Simulation summary

[DFT (r2SCAN)] CuFe2Ge (space group P-3m1, no. 164) (remark: the magnetic order is undecided): total magnetic moment = 0.00 μB per formula unit
[DFT (PBE)] diiron nitride (space group Pnnm, no. 58): total magnetization per formula unit = 0.00 μ_B
[DFT (PBE)] CoPd (space group Fd-3m, no. 227) (remark: another spin order may be lower): total magnetic moment = 2.12 μB/formula unit
[r2SCAN+rVV10] GaS4Tl5 (space group Pmmn, no. 59): total spin moment = 0.00 μB per formula unit
[r2SCAN+U] Cs2Cu2IrO6 (space group R-3m): net moment = 0.00 μB/formula unit
[r2SCAN+rVV10] GdMgAu2 (space group I4/mmm): magnetic moment = 7.47 μB/formula unit
[optB88-vdW] MnNi6Pt (space group P4/mmm, no. 123) (remark: another spin order may be lower): magnetic moment per formula unit = 6.75 μB
[DFT-LDA] V3As2Se3 (space group P-62m) (remark: another spin order may be lower): total magnetization per formula unit = 3.15 μ_B
[r2SCAN+rVV10] Au2BeFHO4 (space group Cmcm, no. 63): net moment per formula unit = 0.00 μB
[DFT (r2SCAN)] Cl6GaRu (space group R-3, no. 148) (remark: another spin order may be lower): magnetic moment = 1.00 μB/formula unit
[r2SCAN+rVV10] Cr2Ga2S5Se (space group Cm, no. 8) (remark: another spin order may be lower): magnetic moment = 6.0 μB/formula unit
[r2SCAN+rVV10] GaNbO5Sb (space group P-3m1, no. 164): total spin moment = 0.00 μB/formula unit
[r2SCAN+U+rVV10] Al11Cu10HO24Si (space group Pm, no. 6): total spin moment = 0.00 μB per formula unit
[r2SCAN+rVV10] CsHf3N5Sc (space group P2/m, no. 10): net magnetic moment = 0.00 μB/formula unit
[DFT (r2SCAN)] Ir3Ni3Ti2 (space group Pmmm, no. 47): net magnetic moment = 0.90 μB per formula unit
[DFT (PBEsol)] Fe2Ni9Pt (space group P4/mmm, no. 123) (remark: another spin order may be lower): total magnetization = 11.78 μB per formula unit
[DFT (r2SCAN)] LiMg2Ru (space group Fm-3m, no. 225): total magnetic moment = 0.00 μB/formula unit
[DFT (PBEsol)] Br6CuFeK2 (space group P4/mmm, no. 123) (remark: another spin order may be lower): magnetic moment = 4.29 μB per formula unit
[WC] NbO6TaV (space group P42nm, no. 102) (remark: not the ground state): total spin moment = 2.91 μB/formula unit
[DFT (r2SCAN)] N10Pb2Zr11 (space group C2/m, no. 12): total magnetic moment = 0.00 μB/formula unit
[DFT (r2SCAN)] GeNi2Si (space group P21/m, no. 11): total magnetic moment = 0.00 μB/formula unit
[DFT (r2SCAN)] BiO3Tm (space group R-3, no. 148) (remark: 4f moments left out): total magnetic moment = 0.00 μB per formula unit
[DFT (r2SCAN)] AgMn2Pd6 (space group C2/m, no. 12) (remark: not the ground state): magnetic moment = 9.77 μB per formula unit
[mTASK] CdHgVO4 (space group Cm) (remark: another spin order may be lower): magnetic moment = 1.00 μB per formula unit
[DFT (PBE)] GdLaO8V2 (space group I-4m2, no. 119): total magnetic moment per formula unit = 7.00 μB
[r2SCAN+rVV10] B1 lithium hydride: net magnetic moment = 0.00 μB per formula unit
[DFT (PBEsol)] Cr3KO8 (space group C2/m, no. 12) (remark: other calculations of this phase find no net moment): net magnetic moment = 3.0 μB per formula unit
[DFT (r2SCAN)] Co11NiRu2Zn2 (space group I4/mmm, no. 139) (remark: another spin order may be lower): magnetic moment = 23.01 μB per formula unit
[DFT (r2SCAN)] B2FeNiW2 (space group Pmn21, no. 31): total spin moment per formula unit = 0.00 μB
[DFT (r2SCAN)] AsBeGeP (space group Cc, no. 9): total magnetic moment = 0.00 μB per formula unit
[DFT (r2SCAN)] AgI (space group P321): net magnetic moment = 0.00 μB per formula unit
[DFT (r2SCAN)] W3MoSi8 (space group P4/mmm): total spin moment = 0.00 μB/formula unit